C₆H₆Cl₂FeN₂S₂ [C2/c, #15] was studied in r2SCAN+rVV10, where its unit cell volume (76 atoms) equals 934.8 Å³. HgCdBeS₃ [Cm, #8] was studied in PET-OMAD-S (machine-learned potential), where its unit cell volume (Z = 2) equals 253.7 Å³. Within PET-OMat-S (machine-learned potential), IrHf [Cmmm, #65] is found to have a unit cell volume of 140.6 Å³ and a number of atoms in the cell of 8. Within r²SCAN, Al₁₀PtBa₃O₂₀ [C2/m, #12] is found to have a conventional cell volume of 850.0 Å³ and a number of atoms in the cell of 68. Au₈TiZr [P4/m, #83] was studied in r2SCAN+rVV10, where its cell volume V equals 172.4 Å³ and its number of formula units Z equals 1. Within GGA-PBE, Zr5Pb3 [P63/mcm] is found to have a unit cell volume (16 atoms) of 381.6 Å³ and a volume per atom of 23.85 Å³. RhCaF₆ [R3̄, #148] was studied in r²SCAN, where its cell volume (hexagonal axes, 24 atoms) equals 349.4 Å³. Within r2SCAN+rVV10, Zr₂HfSc₆N₆ [P3̄1m, #162] is found to have a unit cell volume (Z = 1) of 213.0 Å³. Within AM05, Pd₂CaGe₂ [I4/mmm, #139] is found to have a volume of the unit cell of 185.9 Å³ and a number of atoms in the cell of 10. LaBiFe2O6 [Pmn21] was studied in r²SCAN, where its unit cell volume (20 atoms) equals 244.2 Å³. Within r2SCAN+U+rVV10, MnInO₅As [P2₁/c, #14] is found to have a unit-cell volume of 383.0 Å³ and a number of atoms in the cell of 32. Within MACE-MPA-0 (machine-learned potential), Cu₄Ru₅NiIr₂ [Cm, #8] is found to have a unit cell volume (Z = 2) of 319.7 Å³ and a volume per atom of 13.32 Å³.